Simulation summary

zinc-blende boron phosphide (space group F-43m, no. 216) by SOGGA => conventional cell volume 91.74 Å³, number of atoms in the cell 8
SrLa2HfO6 (space group R-3) by MACE-MPA-0+D3(BJ) (machine-learned potential) => conventional cell volume (hexagonal axes, Z = 3) 478.2 Å³
iridium ditelluride (space group Pa-3, no. 205) by r2SCAN+rVV10 => conventional cell volume (Z = 4) 271.6 Å³
ordered CaHg$_{0.5}$Zn$_{0.5}$S$_{2}$ (space group I-4, no. 82) by r²SCAN => conventional cell volume (16 atoms) 422.7 Å³, volume per atom 26.42 Å³
Mn$_{4}$FePtPd$_{4}$ (space group P4mm, no. 99) by GGA-PBEsol (remark: not the ground state) => conventional cell volume 141.1 Å³, number of atoms in the cell 10
ordered Hf$_{0.5}$Ti$_{0.5}$NbSi$_{2}$ (space group R3m, no. 160) by vdW-DF-cx => conventional cell volume (hexagonal axes) 413.4 Å³, number of atoms in the cell 24, volume per atom 17.23 Å³
BaSr3Zr4O12 (space group P-42m) by GGA-PBEsol => conventional cell volume 278.9 Å³, number of atoms in the cell 20
Li2TiSiO5 (space group P4/nmm) by r2SCAN+D4 => conventional cell volume (18 atoms) 180.0 Å³
Mn$_{3}$Co$_{3}$Ni$_{2}$N$_{2}$ (space group Pmmm, no. 47) by PET-OMat-S (machine-learned potential) => conventional cell volume 107.1 Å³, number of formula units Z 1, volume per atom 10.71 Å³
Cs2V2As2S (space group Cmmm) by r2SCAN+rVV10 => conventional cell volume (28 atoms) 753.5 Å³
NdMgCu4 (space group No. 216) by r²SCAN => conventional cell volume 384.0 Å³, number of formula units Z 4, volume per atom 16.00 Å³
Ca$_{2}$Mg$_{2}$AsS$_{2}$Cl (space group Imm2, no. 44) by r2SCAN+D3(BJ) => conventional cell volume 342.1 Å³, number of atoms in the cell 16